{"formula": "monoclinic Cu2PbO2", "sg": "No. 15", "xc": "r2SCAN0", "heat of formation [eV per atom]": -0.83}
{"formula": "CsCuO", "sg": "Cmcm", "xc": "r2SCAN + spin-orbit coupling", "remark": "The undoped crystal's own electrons and holes change the coefficient by 10 μV/K or more up to 10¹⁸ per cm³ at 900 K, and the second set's often at heavier doping and lower temperature too. Those values hang on the gap, and on giving electrons and holes the same relaxation time. r2SCAN usually makes a gap too narrow. HSE06 gives these bands a gap of 2.20 eV", "intrinsic Seebeck coefficient at 600 K with DOS scattering [μV K⁻¹]": -534, "intrinsic Seebeck coefficient at 900 K with DOS scattering [μV K⁻¹]": -337}
{"formula": "TaRuRh2", "sg": "P4/mmm", "xc": "r2SCAN meta-GGA", "average interband ε₂ between 800 and 2500 nm": 35}
{"formula": "monoclinic FrVP2O8", "sg": "No. 12", "xc": "r2SCAN+U", "energy above the hull (EAH) [meV per atom]": 21, "density ρ [g/cm3]": 4.05, "formation energy per atom including spin-orbit coupling [eV per atom]": -2.420}
{"formula": "trigonal Hf5K4O12", "sg": "No. 164", "xc": "HSE06 hybrid DFT", "calculated direct band gap [eV]": 4.73}
{"formula": "monoclinic CuH10C10P2O2I", "sg": "No. 5", "xc": "r2SCAN+rVV10", "heat of formation [eV per atom]": -0.14}
{"formula": "monoclinic CeAs5", "sg": "No. 11", "xc": "HSE06 hybrid DFT", "remark": "doubtful: it includes the strain energy of another functional's geometry", "heat of formation [eV per atom]": -0.63}
{"formula": "orthorhombic ZnCaK2P2", "sg": "No. 72", "xc": "r2SCAN+rVV10", "hole effective mass along [100] [m₀]": 0.58, "hole mass parallel to the c-axis [m₀]": 2.0, "mh* (∥ b) [m₀]": 3.6}
{"formula": "SiO2", "sg": "C2", "xc": "r2SCAN meta-GGA", "shear modulus [GPa]": 24, "tensile modulus [GPa]": 49, "measured": "SiO2 (amorphous, fused quartz): shear modulus 31.2 GPa (298 K), Young's modulus 70 GPa"}
{"formula": "HfVO4", "sg": "P2/c", "xc": "Meep, on r2SCAN+U with the gap of HSE06", "extinction ratio of the wire-grid polariser at a wavelength of 193 nm [dB]": 26.3, "wire-grid transmittance T at λ = 193 nm [%]": 25}
{"formula": "trigonal AgPd10Mg6", "sg": "No. 162", "xc": "r2SCAN meta-GGA", "DOS(EF) [per eV per atom]": 0.26}
{"formula": "monolayer MgAl2Se4 stacked on monolayer HgI2", "xc": "r2SCAN+rVV10 with HSE06 band edges", "remark": "this method failed a lab check: barrier for holes", "valence band step from MgAl2Se4 to HgI2 [eV]": -1.090}
{"formula": "C2/m NbAs2(001) on C2/m Ni3Sn4(20-1)", "xc": "r2SCAN+rVV10", "interface separation energy [J/m2]": 2.27, "shortest interfacial contact distance [angstrom]": 2.38, "CPD [eV]": -0.43}
{"formula": "triclinic C12H18N2O3S", "sg": "No. 2", "xc": "r2SCAN+rVV10", "single-crystal elastic constant C11 [GPa]": 21.9, "single-crystal elastic constant C12 [GPa]": 4.7, "single-crystal elastic constant C13 [GPa]": 6.0, "single-crystal elastic constant C22 [GPa]": 21.4, "single-crystal elastic constant C23 [GPa]": 9.9, "single-crystal elastic constant C33 [GPa]": 14.2}
{"formula": "orthorhombic InSr", "sg": "No. 43", "xc": "r2SCAN meta-GGA", "bulk modulus [GPa]": 30}
{"formula": "monoclinic C6H4N6", "sg": "No. 14", "xc": "r2SCAN+rVV10 shifted to the HSE06 gap", "RI at 589 nm (vibration direction 34° from a)": 1.79, "nb(589 nm)": 2.04, "589 nm refractive index for polarization 26° off the c-axis": 2.21}